Simulation summary

When CsRu(NH₃)₆(ClO₄)₂Cl₂ (space group R3̄, No. 148) is calculated with r2SCAN+rVV10, the volume magnetization μ_0M is 0.028 T.
We ran DFT-r2SCAN on Gd(HF)(BF₄)₂F (space group P2₁/m, No. 11) and found that its elastic stiffness C46 is 9.7 GPa.
We ran PET-OMAD-S (machine-learned potential) on ordered RuSi₀.₅Ge₀.₅ (space group P3̄m1, No. 164) and found that its ΔE_f is -0.51 eV/atom.
We ran r2SCAN with HSE06 band edges on a tellurium-on-zinc antisite (Te_Zn) in ZnBe₃Te₄ (space group P4̄3m, No. 215) (growth conditions giving the lowest defect formation energy) and found that its energy of formation for net charge +3 with the electron chemical potential at the VBM is 2.19 eV, its energy of formation for net charge +2 with the electron chemical potential at the VBM is 1.63 eV, its energy of formation for net charge +1 with the electron chemical potential at the VBM is 2.01 eV, its energy of formation for net charge 0 with the electron chemical potential at the VBM is 2.79 eV, its energy of formation for net charge -1 with the electron chemical potential at the VBM is 4.51 eV and its energy of formation for net charge -2 with the electron chemical potential at the VBM is 6.30 eV.